{"compound": "Nb₆GaPb", "space_group": "Pm3̄, #200", "method": "MACE-MPA-0 (machine-learned potential)", "cell volume [Å³]": 147.6, "number of atoms in the cell": 8}
{"compound": "Fe₃Co₆Ni₄Pd₂", "space_group": "Cm, #8", "method": "EAM (force field)", "cell volume [Å³]": 352.3, "number of formula units Z": 2}
{"compound": "Ag3Al2Si3BO12", "space_group": "P21", "method": "HSE06", "cell volume [Å³]": 520.4, "number of atoms in the cell": 42, "volume per atom [Å³]": 12.39}
{"compound": "MnTi₃N₃", "space_group": "P4/nmm, #129", "method": "r²SCAN", "cell volume (Z = 2) [Å³]": 140.7}
{"compound": "ordered Mg₀.₇₅Hg₀.₂₅O", "space_group": "Pmn2₁, #31", "method": "r²SCAN+rVV10", "cell volume (16 atoms) [Å³]": 207.4}
{"compound": "ZrS3", "space_group": "Cmcm", "method": "optB86b-vdW", "cell volume (Z = 4) [Å³]": 337.1}
{"compound": "TbOs4B4", "space_group": "P42/n", "method": "r²SCAN+rVV10", "cell volume (Z = 2) [Å³]": 224.6}
{"compound": "IrB", "space_group": "P6₃/mmc, #194", "method": "HSE06", "cell volume [Å³]": 41.17, "number of atoms in the cell": 4}
{"compound": "CsPbVSe₄", "space_group": "P2₁/m, #11", "method": "r²SCAN+rVV10", "cell volume [Å³]": 447.0, "number of atoms in the cell": 14, "volume per atom [Å³]": 31.93}
{"compound": "DyAg2In", "space_group": "Fm-3m", "method": "PBE", "cell volume [Å³]": 342.7, "number of atoms in the cell": 16, "volume per atom [Å³]": 21.42}
{"compound": "scheelite ZrGeO₄", "method": "PBE0", "cell volume [Å³]": 249.4, "number of formula units Z": 4}
{"compound": "CuTeCl5", "space_group": "P4/n", "method": "r²SCAN+U+rVV10", "cell volume (Z = 2) [Å³]": 351.3, "volume per atom [Å³]": 25.09}
{"compound": "BeZn3S4", "space_group": "P-43m", "method": "r²SCAN+D4", "cell volume (Z = 1) [Å³]": 143.9, "volume per atom [Å³]": 17.98}
{"compound": "Ni₅ZnGa₂", "space_group": "Cmmm, #65", "method": "r²SCAN", "cell volume [Å³]": 182.1, "number of formula units Z": 2}
{"compound": "Cu₂AgIn₃", "space_group": "Pmma, #51", "method": "r²SCAN", "cell volume [Å³]": 237.8, "number of atoms in the cell": 12}
{"compound": "Pd2Ni2GeSi", "space_group": "P4mm", "method": "HSE06", "cell volume (6 atoms) [Å³]": 77.51}
{"compound": "Zr3C", "space_group": "R-3m", "method": "PBEsol", "cell volume (hexagonal axes, Z = 3) [Å³]": 217.8}
{"compound": "δ-Sb₂Te", "method": "r²SCAN+rVV10", "cell volume [Å³]": 286.2, "number of formula units Z": 3}
{"compound": "TiNb", "space_group": "Cmmm, #65", "method": "LDA", "cell volume (4 atoms) [Å³]": 65.67}
{"compound": "ZrCrSi", "space_group": "Pnma, #62", "method": "r²SCAN", "cell volume [Å³]": 197.2, "number of formula units Z": 4}
{"compound": "Ca₃Ga₃As₄", "space_group": "P2/m, #10", "method": "r²SCAN", "cell volume [Å³]": 476.2, "number of formula units Z": 2}
{"compound": "Li4V7O12", "space_group": "C2/m", "method": "r²SCAN+U", "cell volume (46 atoms) [Å³]": 438.4}
{"compound": "Zr₃Ta₃Si₂B", "space_group": "P6̄2m, #189", "method": "r²SCAN", "cell volume [Å³]": 152.5, "number of atoms in the cell": 9}
{"compound": "BPO₃F₂", "space_group": "Cc, #9", "method": "PBE", "cell volume [Å³]": 358.4, "number of atoms in the cell": 28}
{"compound": "TaWS₄", "space_group": "P6̄m2, #187", "method": "PBE+D3(BJ)", "cell volume (Z = 1) [Å³]": 108.5, "volume per atom [Å³]": 18.08}
{"compound": "LaYPt₄Ga₄", "space_group": "P4mm, #99", "method": "r²SCAN", "cell volume (10 atoms) [Å³]": 188.5}
{"compound": "CaZn2P2", "space_group": "P-3m1", "method": "LAK", "cell volume (Z = 1) [Å³]": 97.80}
{"compound": "MgY3Rh3Zn2", "space_group": "Amm2", "method": "PET-MAD-S 1.6 (machine-learned potential)", "cell volume [Å³]": 347.6, "number of formula units Z": 2}
{"compound": "zircon-type DyVO₄", "method": "PBEsol", "cell volume (Z = 4) [Å³]": 314.6}
{"compound": "pyrochlore La₂Ti₂O₇", "space_group": "Fd3̄m, #227", "method": "MACE-MPA-0 (machine-learned potential)", "cell volume [Å³]": 1152, "number of atoms in the cell": 88}
{"compound": "ordered BTa₀.₅Nb₀.₅O₄", "space_group": "I4̄m2, #119", "method": "LDA", "cell volume (24 atoms) [Å³]": 208.1, "volume per atom [Å³]": 8.670}
{"compound": "Ba₂SrCrN₄", "space_group": "Pmmn, #59", "method": "r²SCAN", "cell volume (Z = 2) [Å³]": 293.6, "volume per atom [Å³]": 18.35}